| crystal | symmetry | theory | remark | formation energy [eV/atom] | expt. |
|---|---|---|---|---|---|
| Ti3VCo2 | #123 | r²SCAN | - | -0.2 | - |
| Ti4AuAsC2 | P-6m2 | r2SCAN+rVV10 | doubtful: it includes the strain energy of another functional's geometry | -0.9 | - |
| Cs2CaMgAs2 | Ibam | r2SCAN+rVV10 | - | -1.0 | - |
| Rb3VCO8 | #8 | GGA-PBEsol | - | -1.7 | - |
| In4BP5 | #160 | AM05 | doubtful: it includes the strain energy of another functional's geometry | 0.0 | - |
| CrPd14In | #123 | r²SCAN | - | -0.2 | - |
| AgScZr2 | #25 | OFR2 | - | -0.1 | - |
| MgLaCu | #129 | HSE06 | - | -0.1 | - |
| CaCeInCl6 | P-31c | r2SCAN+U | - | -2.3 | - |
| SrMg2Au2 | #139 | r²SCAN | - | -0.7 | - |
| CaNi2SiP | #107 | r²SCAN | - | -0.8 | - |
| HgGa2Si6Se2 | #164 | r2SCAN+rVV10 | - | -0.2 | - |
| Pd9Si2 | #62 | r²SCAN | - | -0.5 | - |
| pyrite-type ruthenium(IV) sulfide | #205 | GGA-PBEsol | - | -0.7 | formation enthalpy -47 kcal/mol (298 K) |
| NbV4CrAu2 | #115 | r²SCAN | - | -0.1 | - |
| Be9Al2SiC7 | #160 | r2SCAN+rVV10 | - | -0.2 | - |
| InTi4N3 | #194 | r²SCAN | - | -1.6 | - |
| Ti12InSn3 | #47 | r²SCAN | - | -0.3 | - |
| LaCu2B2C | I4/mmm | HSE06 | doubtful: it includes the strain energy of another functional's geometry | -0.2 | - |
| Gd2Ir2Cu | Immm | r²SCAN | - | -0.7 | - |
| Na2PaPo3 | C2/m | r2SCAN+rVV10 | - | -0.9 | - |
| Mg2In | #189 | HSE06 | doubtful: it includes the strain energy of another functional's geometry | -0.1 | - |
| ZrNb2Ru3 | Cmmm | r²SCAN | - | -0.4 | - |
| CoTe2O5 | Pnma | r2SCAN+U | - | -1.2 | - |